## cubic zirconium carbide
LAK results
volume of the unit cell: 106.9 Å³
number of atoms in the cell: 8
volume per atom: 13.36 Å³

## thulium nickel silicide (Tm3Ni6Si2) (Im-3m, no. 229)
DFT (r2SCAN) results
volume of the unit cell (Z = 4): 641.5 Å³
volume per atom: 14.58 Å³

## Pt2Ni2GeSi3 (Pm)
PET-OMat-S (machine-learned potential) results
volume of the unit cell (8 atoms): 112.9 Å³
volume per atom: 14.11 Å³

## cesium potassium silver arsenide (Cs3KAg2As2) (Pm, no. 6)
DFT (r2SCAN) results
volume of the unit cell: 283.2 Å³
number of formula units Z: 1

## nickel thallium phosphide (Ni5TlP) (P4/mmm, no. 123)
DFT (r2SCAN) results
volume of the unit cell (Z = 1): 87.00 Å³

## thorium osmium aluminum phosphide (ThOsAl2P) (I4mm, no. 107)
DFT (r2SCAN) results
volume of the unit cell (10 atoms): 187.8 Å³
volume per atom: 18.78 Å³

## sodium antimonite (NaSbO2) (C2/c, no. 15)
DFT (r2SCAN) results
volume of the unit cell: 247.2 Å³
number of formula units Z: 4

## Ag5Sn intermetallic (C2, no. 5)
PET-MAD-S 1.6 (machine-learned potential) results
volume of the unit cell (12 atoms): 219.5 Å³

## sodium thioarsenate (Na3AsS4) (I-43m, no. 217)
r²SCAN+D3(BJ)-ATM results
volume of the unit cell (Z = 2): 340.4 Å³

## tantalum iridium silicide (TaIrSi) (Pnma, no. 62)
PET-MAD-S 1.6 (machine-learned potential) results
volume of the unit cell (Z = 4): 175.1 Å³

## PtCuAl4 intermetallic (I422, no. 97)
PET-OMAD-S (machine-learned potential) results
volume of the unit cell (12 atoms): 182.8 Å³

## lanthanum copper lead selenide (La3CuPbSe7) (P6_3, no. 173)
DFT (PBEsol) results
volume of the unit cell: 615.5 Å³
number of atoms in the cell: 24

## tantalum nickel selenide (Ta2Ni3Se8) (Pbam, no. 55)
DFT (r2SCAN) results
volume of the unit cell: 561.6 Å³
number of formula units Z: 2
volume per atom: 21.60 Å³

## germanium-II
PET-OMat-S (machine-learned potential) results
volume of the unit cell: 77.38 Å³
number of atoms in the cell: 4

## lanthanum cadmium nickel oxide (La4CdNiO4) (Cmmm, no. 65)
vdW-DF2 results
volume of the unit cell (Z = 2): 469.1 Å³
volume per atom: 23.45 Å³

## AgLaOS (P4/nmm, no. 129)
hybrid DFT (HSE06) results
volume of the unit cell: 150.6 Å³
number of atoms in the cell: 8

## MgSiN2 (P-6m2)
DFT (LDA) results
volume of the unit cell: 50.88 Å³
number of atoms in the cell: 4

## cesium thallium chloride (Cs2TlCl3) (Immm, no. 71)
MACE-MPA-0 (machine-learned potential) results
volume of the unit cell (Z = 2): 488.0 Å³

## LiPbF3 (R3c)
DFT (r2SCAN) results
volume of the unit cell (hexagonal axes): 368.1 Å³
number of formula units Z: 6
volume per atom: 12.27 Å³

## CaPd2Au3 intermetallic (P6/mmm, no. 191)
DFT (r2SCAN) results
volume of the unit cell (Z = 1): 117.2 Å³

## strontium platinum germanide (SrPt5Ge2) (Immm, no. 71)
DFT (r2SCAN) results
volume of the unit cell (16 atoms): 283.8 Å³

## C9H8ClNO3 (P-1)
PET-MAD-S 1.6+D3(BJ) (machine-learned potential) results
volume of the unit cell (44 atoms): 464.5 Å³

## As3La6PSe2 (C2, no. 5)
HSEsol+SOC results
volume of the unit cell: 671.1 Å³
number of formula units Z: 2

## Ti2V3Ni (R-3m)
r²SCAN+rVV10 results
volume of the unit cell (hexagonal axes, Z = 3): 251.5 Å³

## vanadium platinum oxide (VPtO4) (I4_1md, no. 109)
DFT (r2SCAN) results
remark: not the ground state
volume of the unit cell (24 atoms): 248.2 Å³

## lutetium beryllium silicide (LuBeSi) (P6_3/mmc, no. 194)
DFT (r2SCAN) results
volume of the unit cell: 97.44 Å³
number of formula units Z: 2
volume per atom: 16.24 Å³

## gallium aluminum arsenide (GaAl4As5) (I-4, no. 82)
DFT (r2SCAN) results
volume of the unit cell: 457.3 Å³
number of formula units Z: 2
volume per atom: 22.86 Å³

## AlSb (F-43m)
DFT (r2SCAN) results
volume of the unit cell (8 atoms): 236.4 Å³
volume per atom: 29.55 Å³

## Na6CdSn2 intermetallic (C2/m, no. 12)
DFT (r2SCAN) results
volume of the unit cell: 519.9 Å³
number of atoms in the cell: 18
volume per atom: 28.88 Å³

## InAl3N3As (Pm)
DFT (r2SCAN) results
volume of the unit cell: 113.0 Å³
number of atoms in the cell: 8

## hcp copper
DFT (LDA) results
volume of the unit cell: 21.96 Å³
number of atoms in the cell: 2

## VMn6Ir6 intermetallic (Cmmm, no. 65)
DFT (r2SCAN) results
volume of the unit cell (Z = 4): 726.4 Å³
volume per atom: 13.97 Å³